* AuNiLaSi$_{2}$ (I-4m2, no. 119): r2SCAN volume 17.9 Å³ per atom
* Rh2SnAs (Pmn21): r2SCAN mean interband ε2 from 800 to 2500 nm 19
* AgAsO$_{4}$ (C2/c, no. 15): r2SCAN energy above hull 75 meV/atom, cohesive energy 3.61 eV/atom, density 4.56 g/cm³
* Mg$_{2}$BO$_{3}$F (Pnma, no. 62), missing oxygen atom, Wyckoff position 4c at (0.03, 0.25, 0.86): HSE06 (remark: further charges may be stable) transition level above valence band (+2/+1) 2.87 eV, transition level below conduction band (+2/+1) 3.67 eV, transition level above valence band (+1/0) 3.32 eV, transition level below conduction band (+1/0) 3.22 eV, transition level above valence band (0/-2) 6.23 eV, transition level below conduction band (0/-2) 0.31 eV
* Ba19In9N9 (C2/m), (100) surface, ending in half a plane of Ba over BaIn3: r2SCAN+rVV10 tensile surface stress averaged over directions 0.5 N/m
* CeCa$_{2}$S$_{4}$ (Pbam, no. 55): r2SCAN electron mass (along c) 19 m_e
* SnNi$_{2}$Co (P4/mmm, no. 123): PBEsol density of states within about 0.2 eV of the Fermi level 1.017 states/eV per atom, mean Fermi velocity 1.715 10⁵ m/s, spin polarisation near the Fermi level -66.91 %, largest spin moment on one atom 0.772 μB
* W3MoGe2Si6 (C2/m), Al substituting for Ge, 16.7% Al: r2SCAN lattice constant a 8.553 Å, lattice constant b 3.228 Å, lattice constant c 12.54 Å, mean distance from the doped site to its 10 nearest neighbours 2.654 Å, change in volume per atom -0.089 %